Computed values

[EAM (force field)] orthorhombic Ti2Fe7 (No. 69): unit cell volume (Z = 4) = 464.0 Å³, volume per atom = 12.89 Å³
[DFT-PBEsol] MgCd2ZnS4 (Pm): unit cell volume = 181.9 Å³, number of formula units Z = 1, volume per atom = 22.74 Å³
[AM05] rhombohedral Zn2AlBiO6 (No. 146): unit cell volume (hexagonal axes, 30 atoms) = 323.5 Å³
[DFT-PBE] monoclinic Ta3S4 (No. 12): unit cell volume = 245.1 Å³, number of formula units Z = 2
[DFT-PBEsol] monoclinic Ag2Sn5 (No. 12): unit cell volume = 329.6 Å³, number of atoms in the cell = 14
[DFT (r2SCAN)] Sc2Pt2Ag (P4/mbm): unit cell volume = 185.2 Å³, number of atoms in the cell = 10
[DFT (r2SCAN)] cubic TlTaO3 (No. 221): unit cell volume (Z = 1) = 66.15 Å³, volume per atom = 13.23 Å³
[r2SCAN+rVV10] orthorhombic K2Ge3As3 (No. 58): unit cell volume = 865.0 Å³, number of atoms in the cell = 32, volume per atom = 27.03 Å³
[hybrid DFT (HSE06)] monoclinic Sn6Se2Te3S (No. 5) (remark: doubtful: the cell isn't fully relaxed): unit cell volume (Z = 2) = 716.9 Å³
[DFT (r2SCAN)] orthorhombic Gd3Pb7 (No. 65): unit cell volume (Z = 2) = 576.9 Å³, volume per atom = 28.84 Å³
[DFT (r2SCAN)] orthorhombic Zr2CoNiPd2Ge3 (No. 38): unit cell volume = 279.0 Å³, number of formula units Z = 2
[HISS] Ti2SiN (R-3m): unit cell volume (hexagonal axes, 12 atoms) = 146.4 Å³